Simulation summary

| compound | space group | case | method | remark | result |
|---|---|---|---|---|---|
| KCr3S5 | C2/m, monoclinic | - | HSE06 hybrid DFT | - | high-frequency dielectric constant 7.24; refractive index 2.69; optical birefringence 0.387; below-bandgap Fresnel reflectance 0.210; electronic part of the polarisability (αel) 27.8 Å³ per formula unit |
| Ba3NbP3O | Pnma, orthorhombic | for T = 300 K | r2SCAN+rVV10 | - | frequency at 50% cumulative lattice thermal conductivity for 100 nm grains 40 cm^-1; frequency at 90% cumulative lattice thermal conductivity for 100 nm grains 97 cm^-1 |
| SrSn(PO4)2 | C2/c | Al on Sn's site | r2SCAN with HSE06 band edges | further charges may be stable | zero-phonon line energy E_ZPL for capture of an electron by the defect with charge 0 4.01 eV; dFC (electron capture, initial charge state 0) 1.68 eV; mean energy of the phonons coupled to electron capture by a center of charge 0 85 meV; S (Huang–Rhys, lower bound) for e⁻ capture at q = 0 19.6; classical barrier for electron capture by multiphonon emission at a center of charge 0 0.81 eV; luminescence band maximum for radiative capture of an electron by the defect with charge 0 2.33 eV |
| Ni3Cu | R-3m | (10-14) surface, ending in Ni3Cu over Ni3Cu | r2SCAN meta-GGA | - | direction-averaged surface stress (tensile positive) 2.0 N/m |
| TaNb2Cu6In3 | Cmmm, orthorhombic | - | optB88-vdW | - | density of states within about 0.4 eV of the Fermi energy 0.490 states/eV per atom |
| Fe13Ge3 | Pm-3m, cubic | Cr dopant on a Fe site (site 4 of 4), 3.85% Cr substitution | r2SCAN meta-GGA | doubtful | density of states within about 0.4 eV of the Fermi energy 0.650 states/eV per atom; near-EF spin polarization -39.62 %; M_tot per cell 56.84 μB; max. atomic spin moment ms 2.767 μB |
| BaRh2InGa | P4/nmm, tetragonal | - | r2SCAN meta-GGA | - | calculated electronic band gap 0.00 eV |
| Tl2CS3 | C2/c, monoclinic | - | r2SCAN+rVV10 | - | effective electron mass at 5° to the a* axis 0.65 m0; me* along b 0.74 m0; electron m* at 5° relative to the c axis 1.1 m0 |
| Sr6Bi2PSe | P2_1/c, monoclinic | - | r2SCAN+rVV10 | - | main component Vzz of the EFG tensor at Se -4.65 ×10²¹ V/m²; asymmetry parameter η of the Se EFG tensor 0.85 |
| NbCo3Si2 | P4/mmm, tetragonal | keeping the NbCo3Al2 lattice | PBEsol+DMFT | - | maximum PM-phase persistent d-shell moment 0.248 μB; largest equal-time local magnetic moment of any d shell 1.732 μB; mass enhancement factor 1.481 |
| tetragonal SrWO4 | - | W-on-Sr antisite defect | HSE06 hybrid DFT | - | transition level ε(2-/-) measured from the VBM 5.60 eV; transition level ε(2-/-) measured down from the CBM 0.45 eV |
| ordered Sn0.125Ge0.125Si0.75 | Cm, monoclinic | - | DFT-LDA | - | energy relative to the composition-weighted average of SnSi3 and GeSi3 in their C2/m forms -0.470 meV atom⁻¹; maximum zone-centre phonon frequency ω_max of the modelled cell 509.8 cm^-1 |
| Ba2BiTaO6 | C2/m | K on Ba's site, in the growth that favours it most | r2SCAN with HSE06 band edges | The perfect crystal gains by a distortion that a defect or a carrier set off in another calculation, so it is probably unstable at 0 K, and these numbers are for the undistorted form | formation energy E_f of the defect with charge -1 for a Fermi level at the top of the valence band 0.89 eV |
| Nb2B2C | R-3m, rhombohedral | - | isotropic Eliashberg theory in PBEsol | - | superconducting Tc within the isotropic approximation to Eliashberg theory 12.2 K |
| SrAuScS3 | P2_1/m, monoclinic | for T = 300 K | r2SCAN meta-GGA | metallic, and in good metals electrons carry most of the heat; the lattice part leaves out scattering by electrons, so may be too high | lattice contribution to the thermal conductivity along a within one grain of size 100 nm 0.88 W/mK; b-axis κph within one 100 nm crystallite 3.6 W/mK; lattice thermal conductivity κL of an individual 100 nm crystallite along the c axis 0.70 W/mK |
| ZrTi2Te4 | C2/m, monoclinic | - | r2SCAN+rVV10 | - | main component Vzz of the EFG tensor at Zr -8.40 ×10²¹ V/m²; asymmetry parameter η of the Zr EFG tensor 0.77; magnitude of e²qQ/h at the Zr site 35.8 MHz; highest nuclear quadrupole resonance frequency of zirconium 9.83 MHz; main component Vzz of the EFG tensor at Ti -2.77 ×10²¹ V/m²; asymmetry parameter η of the Ti EFG tensor 0.52 |
| Ba2MnScTe5 | Cmc21 | - | r2SCAN+rVV10 | - | rms displacement u_rms of Sc along [100] at T = 298 K 0.108 Å; r.m.s. amplitude of vibration of scandium parallel to the b axis at 298 K 0.129 Å; rms displacement of Sc along c at 298 K 0.120 Å; rms displacement u_rms of Te along [100] at T = 298 K 0.117 Å; r.m.s. amplitude of vibration of tellurium parallel to the b axis at 298 K 0.132 Å; rms displacement of Te along c at 298 K 0.138 Å |
| LiBa2GaS4 | P2_1/m, monoclinic | - | r2SCAN+rVV10 | - | mean Bader atomic volume of lithium 3.6 Å3; mean Bader atomic volume of barium 26.4 Å3; mean Bader atomic volume of gallium 12.1 Å3; mean Bader atomic volume of sulfur 32.3 Å3 |
| Ca8CuGa2 | C2/m, monoclinic | - | r2SCAN meta-GGA | - | 3d-projected local density of states at the Fermi level per eV per calcium atom 0.48; 3d-projected local density of states at the Fermi level per eV per copper atom 0.039; 4s-projected local density of states at the Fermi level per eV per gallium atom 0.010; 4p-projected local density of states at the Fermi level per eV per gallium atom 0.65 |
| Sr3P4 | Fdd2 | - | r2SCAN meta-GGA | - | powder SHG coefficient 14.6 pm/V; max. d_SHG (all polarizations parallel) 25.4 pm/V; Miller's delta 0.037 pm/V |
| BaCaPt8B2 | P6/mmm | - | r2SCAN meta-GGA | - | ε2^inter(0.5 eV) 36; ε2^inter(0.75 eV) 35; ε2^inter(1 eV) 34; ε2^inter(1.25 eV) 32; ε2^inter(1.5 eV) 33; ε2^inter(2 eV) 21 |
| ordered Sn2.5Si1.5Pb | Imm2, orthorhombic | - | rMS-RPBEl | - | density of states within about 0.2 eV of the Fermi energy 0.163 states/eV per atom |
| MnVO4 | Pc | - | r2SCAN+U | - | mean Bader atomic volume of manganese 7.8 Å3; mean Bader atomic volume of vanadium 6.5 Å3; mean Bader atomic volume of oxygen 11.6 Å3 |
| SrPd6Pt6 | Immm | - | r2SCAN meta-GGA | - | unscreened Drude plasma energy 3.76 eV; lowest unscreened intraband plasma energy over electric-field directions 3.32 eV; plasmonic quality factor −ε1/ε2 at 633 nm 0.67; absorptance averaged over the solar spectrum in the opaque limit 29 %; visible light transmittance of a 10 nm film 24 %; spectral extent of optical hyperbolicity 0.00 eV |